CeAu₂Cl₆ [C2/c]
functional: r2SCAN+rVV10
E_above_hull: 92 meV/atom
cohesive energy of the solid: 3.55 eV/atom
D(EF): 0.47 per eV per atom
bare Sommerfeld coefficient: 10.08 mJ/(mol K²)
crystallographic density Dx: 5.12 g cm⁻³
ΔHf (incl. SOC): -1.335 eV/atom

Ti₄InO₂S [P6̄m2], at the lattice parameters of Ti₄InN₂S
functional: PBEsol+DMFT
electronic specific heat coefficient Cel/T: 19.752 mJ/(mol K²)

Ba₂Rh₄Ge₅ [Cmcm]
functional: r2SCAN meta-GGA
E_above_hull: 38 meV/atom
cohesive energy of the solid: 4.82 eV/atom
D(EF): 0.23 per eV per atom
bare Sommerfeld coefficient: 5.9 mJ/(mol K²)
crystallographic density Dx: 7.80 g cm⁻³

Pd₄Cu₂Zn [P1]
functional: r2SCAN meta-GGA
E_above_hull: 82 meV/atom
cohesive energy of the solid: 3.87 eV/atom
D(EF): 0.37 per eV per atom
bare Sommerfeld coefficient: 6.09 mJ/(mol K²)
crystallographic density Dx: 10.56 g cm⁻³

CoNi2Sn [P4/mmm]
functional: PBEsol+DMFT
electronic specific heat coefficient Cel/T: 36.524 mJ/(mol K²)

Y₂NiZn [P4/mmm], at the lattice parameters of Y₂AuZn
functional: PBEsol+DMFT
electronic specific heat coefficient Cel/T: 6.716 mJ/(mol K²)

CaAu10Bi [Pmmm]
functional: r2SCAN meta-GGA
E_above_hull: 47 meV/atom
cohesive energy of the solid: 3.40 eV/atom
D(EF): 0.35 per eV per atom
bare Sommerfeld coefficient: 9.8 mJ/(mol K²)
crystallographic density Dx: 14.81 g cm⁻³
ΔHf (incl. SOC): -0.189 eV/atom

Cu4Au5Zn [P4/mmm]
functional: r2SCAN meta-GGA
E_above_hull: 7 meV/atom
cohesive energy of the solid: 3.50 eV/atom
D(EF): 0.28 per eV per atom
bare Sommerfeld coefficient: 6.5 mJ/(mol K²)
crystallographic density Dx: 14.7 g cm⁻³
ΔHf (incl. SOC): -0.098 eV/atom

La2FeC2 [Pnma]
functional: r2SCAN meta-GGA
E_above_hull: 123 meV/atom
cohesive energy of the solid: 5.66 eV/atom
D(EF): 0.50 per eV per atom
bare Sommerfeld coefficient: 5.90 mJ/(mol K²)
crystallographic density Dx: 6.63 g cm⁻³

SrIn₂Ga₂ [I4/mmm]
functional: r2SCAN meta-GGA
E_above_hull: 3 meV/atom
cohesive energy of the solid: 2.89 eV/atom
D(EF): 0.20 per eV per atom
bare Sommerfeld coefficient: 2.35 mJ/(mol K²)
crystallographic density Dx: 6.15 g cm⁻³

Ni₃Sb₄ [C2/m], external pressure of 2.5 GPa
functional: PBEsol+DMFT
electronic specific heat coefficient Cel/T: 8.512 mJ/(mol K²)

MnNb₃Te₆ [P6₃22]
functional: r2SCAN+rVV10
E_above_hull: 10 meV/atom
cohesive energy of the solid: 4.44 eV/atom
D(EF): 0.45 per eV per atom
bare Sommerfeld coefficient: 10.5 mJ/(mol K²)
crystallographic density Dx: 7.20 g cm⁻³
ΔHf (incl. SOC): -0.551 eV/atom

ScZr₂InB [P4/mmm]
functional: r2SCAN meta-GGA
E_above_hull: 58 meV/atom
cohesive energy of the solid: 5.32 eV/atom
D(EF): 0.49 per eV per atom
bare Sommerfeld coefficient: 5.80 mJ/(mol K²)
crystallographic density Dx: 5.81 g cm⁻³

Sr₂Mn₂Cu₁₅ [R3̄m]
functional: r2SCAN meta-GGA
E_above_hull: 29 meV/atom
cohesive energy of the solid: 3.63 eV/atom
D(EF): 0.41 per eV per atom
bare Sommerfeld coefficient: 18.4 mJ/(mol K²)
crystallographic density Dx: 7.50 g cm⁻³

ScSbO4 [Cmmm]
functional: r2SCAN, harmonic
upper-to-lower edge frequency ratio of the lowest phonon band gap (r2SCAN, 1 if no gap): 1
DFT-r2SCAN zero point energy: 73.4 meV/atom
vib. entropy (298 K, r2SCAN): 97.8 J/(mol K)

AgBi4F13 [I-4]
functional: r2SCAN meta-GGA
constant-volume heat capacity at 50 K: 112 J/(mol K)
constant-volume heat capacity at 100 K: 236 J/(mol K)
constant-volume heat capacity at 200 K: 362 J/(mol K)
constant-volume heat capacity at 298 K: 405 J/(mol K)
constant-volume heat capacity at 600 K: 437 J/(mol K)
constant-volume heat capacity at 1000 K: 445 J/(mol K)

BaLaTi₂S₅ [P4/mmm]
functional: PBEsol+DMFT
electronic specific heat coefficient Cel/T: 11.124 mJ/(mol K²)

wolframite-type ScNbO₄
functional: r2SCAN, harmonic
upper-to-lower edge frequency ratio of the lowest phonon band gap (r2SCAN, 1 if no gap): 1
DFT-r2SCAN zero point energy: 70.6 meV/atom
vib. entropy (298 K, r2SCAN): 103.2 J/(mol K)

SrCaAgTe₃ [Cmcm]
functional: r2SCAN+rVV10
E_above_hull: 106 meV/atom
cohesive energy of the solid: 3.71 eV/atom
D(EF): 0.53 per eV per atom
bare Sommerfeld coefficient: 7.56 mJ/(mol K²)
crystallographic density Dx: 5.53 g cm⁻³
ΔHf (incl. SOC): -1.240 eV/atom

matlockite-type BaIF [P4/nmm]
functional: r2SCAN+rVV10
constant-volume heat capacity at 50 K: 34.5 J/(mol K)
constant-volume heat capacity at 100 K: 55.8 J/(mol K)
constant-volume heat capacity at 200 K: 68.7 J/(mol K)
constant-volume heat capacity at 298 K: 72.0 J/(mol K)
constant-volume heat capacity at 600 K: 74.1 J/(mol K)
constant-volume heat capacity at 1000 K: 74.7 J/(mol K)

Ag₂GeS₃ [Imm2]
functional: r2SCAN meta-GGA
constant-volume heat capacity at 50 K: 55.2 J/(mol K)
constant-volume heat capacity at 100 K: 91.8 J/(mol K)
constant-volume heat capacity at 200 K: 126.6 J/(mol K)
constant-volume heat capacity at 298 K: 138.0 J/(mol K)
constant-volume heat capacity at 600 K: 146.4 J/(mol K)
constant-volume heat capacity at 1000 K: 148.8 J/(mol K)

ErNi2Ge2 [I4/mmm]
functional: PBEsol+DMFT
electronic specific heat coefficient Cel/T: 8.640 mJ/(mol K²)

MgGa₂Al₂ [I4/mmm]
functional: r2SCAN meta-GGA
E_above_hull: 58 meV/atom
cohesive energy of the solid: 2.95 eV/atom
D(EF): 0.27 per eV per atom
bare Sommerfeld coefficient: 3.20 mJ/(mol K²)
crystallographic density Dx: 3.89 g cm⁻³

Sc₃Co₄Si₄ [Immm]
functional: r2SCAN meta-GGA
E_above_hull: 62 meV/atom
cohesive energy of the solid: 5.21 eV/atom
D(EF): 0.46 per eV per atom
bare Sommerfeld coefficient: 12.0 mJ/(mol K²)
crystallographic density Dx: 5.14 g cm⁻³